With hybrid DFT (HSE06), we obtain for Ca$_3$Zn$_2$As$_4$ (space group C2/m) a volume of the unit cell of 404.4 Å³ and a number of formula units Z of 2.
With DFT (r2SCAN), we obtain for BiRuTcO$_6$ (space group R3) a volume of the unit cell (hexagonal axes) of 340.7 Å³ and a number of formula units Z of 3.
With DFT (LDA), we obtain for PbSnSSe (space group P4/mmm) a cell volume V of 101.8 Å³ and a number of formula units Z of 1.
Calculations on BaCaO4 (space group C2/m) with DFT (r2SCAN) yield a unit-cell volume of 178.8 Å³ and a number of atoms in the cell of 12.
With r2SCAN+D3(BJ)+SOC, we obtain for Nb$_2$Ru (space group Fmmm) a volume of the conventional unit cell (12 atoms) of 195.8 Å³.
Calculations on MnIr$_2$Se$_4$ (space group Fd$\bar{3}$m) with DFT (r2SCAN) yield a volume of the unit cell of 1180 Å³ and a number of atoms in the cell of 56.
With BEEF-vdW, we obtain for La3Au2 (space group Fmmm) a cell volume (Z = 4) of 594.6 Å³ and a volume per atom of 29.73 Å³.
Calculations on ullmannite-type IrBiSe with DFT (PBEsol) yield a unit cell volume of 249.7 Å³, a number of formula units Z of 4 and a volume per atom of 20.81 Å³.
Calculations on lanthanum oxybromide (LaOBr) (space group P4/nmm) with HSEsol yield a unit cell volume (Z = 2) of 124.7 Å³.
With DFT (PBEsol), we obtain for Al$_8$C$_4$SO$_3$ (space group R3m) (remark: doubtful) a unit cell volume (hexagonal axes, Z = 3) of 624.5 Å³.
With r2SCAN+rVV10, we obtain for Hf(CO3)2 (space group P63/mmc) a cell volume V (Z = 2) of 245.2 Å³.
With DFT (r2SCAN), we obtain for sodium bismuth sulfide (NaBiS$_2$) (space group Fdd2) a volume of the conventional unit cell of 769.3 Å³ and a number of formula units Z of 8.
Calculations on InAlCl6 (space group C2) with PET-OMat-S+D3(BJ) (machine-learned potential) yield a unit cell volume (16 atoms) of 394.2 Å³.
Calculations on CNb$_2$ (space group P$\bar{3}$m1) with DFT (r2SCAN) yield a unit-cell volume of 42.32 Å³ and a number of atoms in the cell of 3.
Calculations on HgGeSe$_2$ (space group Pmn2$_1$) with DFT (PBE) (remark: doubtful: it relaxed to a cell whose proportions differ from the given one's by over 8%) yield a cell volume of 210.7 Å³ and a number of atoms in the cell of 8.
With SevenNet-0 (machine-learned potential), we obtain for CaAu$_5$Ge$_2$ (space group Immm) a volume of the unit cell (16 atoms) of 327.9 Å³.
With DFT (r2SCAN), we obtain for Ba4Au2O (space group P21/m) a unit cell volume (Z = 2) of 524.6 Å³.
Calculations on RuPtAg$_2$Al$_8$ (space group C2) with revPBE yield a cell volume V of 408.3 Å³ and a number of atoms in the cell of 24.
With DFT (PBE), we obtain for half-Heusler TaRuSb a cell volume V (12 atoms) of 236.9 Å³ and a volume per atom of 19.74 Å³.
With DFT (r2SCAN), we obtain for IrRh (space group Pmmm) a volume of the conventional unit cell (6 atoms) of 84.17 Å³ and a volume per atom of 14.03 Å³.
Calculations on FePtPdNi (space group Pmmm) with EAM (force field) yield a unit cell volume of 51.48 Å³ and a number of formula units Z of 1.
Calculations on Co2PtNiSi2 (space group P-4m2) with DFT (LDA) yield a conventional cell volume of 74.80 Å³ and a number of formula units Z of 1.
With SevenNet-0 (machine-learned potential), we obtain for Cr$_3$NiSi$_4$ (space group R3) a volume of the conventional unit cell (hexagonal axes, Z = 3) of 287.4 Å³ and a volume per atom of 11.97 Å³.
Calculations on In$_4$Te$_3$S (space group Fmm2) with DFT (PBEsol) yield a cell volume V of 936.0 Å³ and a number of formula units Z of 4.
Calculations on zirconium titanate (ZrTiO$_4$) (space group I$\bar{4}$m2) with DFT (PBE) yield a cell volume (12 atoms) of 157.6 Å³ and a volume per atom of 13.14 Å³.
With DFT (PBEsol), we obtain for thorium monoantimonide (ThSb) (space group Pm$\bar{3}$m) a unit cell volume (2 atoms) of 55.36 Å³ and a volume per atom of 27.68 Å³.
With r2SCAN+rVV10, we obtain for Tl$_2$HgI$_4$ (space group P2$_1$/c) a volume of the unit cell (28 atoms) of 1157 Å³.
Calculations on Y2NiCd (space group P21/m) with DFT (PBEsol) yield a cell volume V of 178.7 Å³, a number of atoms in the cell of 8 and a volume per atom of 22.34 Å³.
With DFT (r2SCAN), we obtain for GeS2 (space group Pnnm) a unit cell volume of 133.1 Å³, a number of atoms in the cell of 6 and a volume per atom of 22.18 Å³.
With r2SCAN+rVV10, we obtain for Tl$_8$Al$_4$Si$_2$Te$_3$Se$_{11}$ (space group P1) a unit cell volume of 785.1 Å³, a number of formula units Z of 1 and a volume per atom of 28.04 Å³.
With DFT (PBEsol), we obtain for strontium aluminum niobate (Sr$_2$AlNbO$_6$) (space group P4/mmm) a unit cell volume (10 atoms) of 119.5 Å³ and a volume per atom of 11.95 Å³.
With r2SCAN+D4, we obtain for GeIBr (space group Pmmn) a unit-cell volume of 205.0 Å³ and a number of formula units Z of 2.